We ran hybrid DFT (HSE06) on SrCuPtSn2 (space group I-4m2) and found that its cell volume V (Z = 2) is 234.0 Å³ and its volume per atom is 23.40 Å³.
We ran DFT (r2SCAN) on half-Heusler ScPtSb and found that its cell volume V is 256.2 Å³ and its number of formula units Z is 4.
We ran DFT (r2SCAN) on ThOs2SiC (space group Cmcm) and found that its conventional cell volume (20 atoms) is 319.0 Å³ and its volume per atom is 15.95 Å³.
We ran DFT (r2SCAN) on Zr5ZnSn3 (space group P63/mcm) and found that its unit-cell volume (18 atoms) is 383.8 Å³ and its volume per atom is 21.32 Å³.
When TiVSi4 (space group C2/m) is calculated with DFT-PBEsol, the cell volume V (24 atoms) is 319.4 Å³ and the volume per atom is 13.31 Å³.
We ran MACE-MPA-0 (machine-learned potential) on Y2Ga2AlN5 (space group I4mm) and found that its unit cell volume is 243.2 Å³ and its number of atoms in the cell is 20.
When Y15Bi4Mg5AsSe15 (space group Pmm2) is calculated with r²SCAN+rVV10, the conventional cell volume is 988.0 Å³, the number of formula units Z is 1 and the volume per atom is 24.70 Å³.
When IrZn7Ge8As12P4 (space group P1) is calculated with HSEsol, the conventional cell volume is 683.5 Å³ and the number of formula units Z is 1.
When zirconium orthosilicate (space group P21) is calculated with rigid-ion Morse (force field), the volume of the unit cell is 210.2 Å³, the number of formula units Z is 2 and the volume per atom is 17.52 Å³.
When DyAs (space group Fm-3m) is calculated with DFT (r2SCAN), the volume of the unit cell (8 atoms) is 195.4 Å³.
We ran PET-OMAD-S (machine-learned potential) on TaPd2Al (space group Cmmm) and found that its cell volume V (Z = 2) is 118.9 Å³.
We ran rev-vdW-DF2 on Tl2CdBr8 (space group P-3) and found that its volume of the unit cell is 403.9 Å³, its number of atoms in the cell is 11 and its volume per atom is 36.72 Å³.
We ran DFT (r2SCAN) on InGaSnO5 (space group P2/m) and found that its conventional cell volume is 410.2 Å³ and its number of atoms in the cell is 32.
When Pb2HIO6 (space group P1) is calculated with DFT (r2SCAN), the conventional cell volume is 142.5 Å³ and the number of atoms in the cell is 10.
We ran r²SCAN+D4 on C9H11O2N3S (space group Cc) and found that its cell volume is 969.3 Å³ and its number of formula units Z is 4.
We ran hybrid DFT (HSE06) on SrAlNbO5 (space group C2/c) and found that its unit-cell volume is 424.3 Å³, its number of atoms in the cell is 32 and its volume per atom is 13.26 Å³.
When MnVO4 (space group C2/c) is calculated with r²SCAN+U, the unit cell volume is 292.1 Å³ and the number of formula units Z is 4.
When TaNb2Au (space group P42/mmc) is calculated with DFT (r2SCAN), the unit cell volume (Z = 2) is 141.9 Å³.
We ran r²SCAN+D4 on ThRhSb (space group F-43m) and found that its unit cell volume (12 atoms) is 298.4 Å³.
We ran PET-OMat-S (machine-learned potential) on GaAl3BAs5 (space group R3m) and found that its unit cell volume (hexagonal axes, 30 atoms) is 651.7 Å³ and its volume per atom is 21.72 Å³.
We ran PET-OMAD-S (machine-learned potential) on AgAlSeTe (space group Cc) and found that its unit-cell volume is 430.4 Å³ and its number of atoms in the cell is 16.
When YAuF6 (space group P4212) is calculated with DFT (r2SCAN), the cell volume V is 226.4 Å³ and the number of atoms in the cell is 16.
When LiBaSb (space group P-6m2) is calculated with DFT (r2SCAN), the volume of the conventional unit cell is 96.78 Å³ and the number of atoms in the cell is 3.
We ran PBE+D3(BJ) on Hf2S3Te (space group P3m1) and found that its cell volume is 141.7 Å³, its number of formula units Z is 1 and its volume per atom is 23.61 Å³.
We ran rMS-RPBEl on BaSrAl4O8 (space group P-31m) and found that its unit cell volume is 197.7 Å³, its number of formula units Z is 1 and its volume per atom is 14.12 Å³.
When Li4F3 (space group R-3m) is calculated with r²SCAN+rVV10, the cell volume V (hexagonal axes, 21 atoms) is 199.1 Å³.
We ran vdW-DF on MgIn2S4 (space group P63mc) and found that its unit-cell volume (Z = 2) is 359.7 Å³ and its volume per atom is 25.69 Å³.
When BaSr2Al4 (space group Immm) is calculated with DFT (r2SCAN), the volume of the conventional unit cell (Z = 2) is 462.4 Å³.
When TaIrRhZn (space group Imm2) is calculated with vdW-DF2, the volume of the unit cell is 129.3 Å³ and the number of atoms in the cell is 8.
When ZnSb (space group P6/mmm) is calculated with DFT (r2SCAN), the conventional cell volume is 46.97 Å³, the number of atoms in the cell is 2 and the volume per atom is 23.48 Å³.
We ran DFT-PBEsol on Tl2In3P3S3 (space group Pm) and found that its volume of the conventional unit cell is 295.7 Å³ and its number of atoms in the cell is 11.
We ran r²SCAN-L on CdZn5S4Te2 (space group R3) and found that its volume of the conventional unit cell (hexagonal axes, 36 atoms) is 841.4 Å³.